{"formula": "HfSn3Se8", "sg": "R-3m", "xc": "DFT-r2SCAN", "cell volume V (hexagonal axes) [Å³]": 973.5, "number of formula units Z": 3}
{"formula": "W2Ni4Al3Ge3", "sg": "I4/mmm", "xc": "r2SCAN+rVV10", "cell volume V (Z = 2) [Å³]": 311.4}